Calculated properties

At the r2SCAN level, Cs3O9PbPu2 [Cm] shows an energy above hull of 47 meV/atom, a cohesive energy of 4.70 eV/atom, a density of 7.32 g/cm³ and a formation energy with spin-orbit coupling of -2.279 eV/atom. According to r2SCAN, Cr2Na3Se6Ti [C2/m] has an energy above hull of 12 meV/atom, a cohesive energy of 3.69 eV/atom and a density of 4.56 g/cm³. According to r2SCAN, AgSO4·H2O [P-1] has an energy above hull of 0.0 meV/atom, a cohesive energy of 3.78 eV/atom and a density of 3.65 g/cm³. According to r2SCAN+rVV10, Y2Sc4Te9 [P-3c1] has an energy above hull of 52 meV/atom, a cohesive energy of 4.68 eV/atom, a density of 5.24 g/cm³ and a formation energy with spin-orbit coupling of -1.462 eV/atom.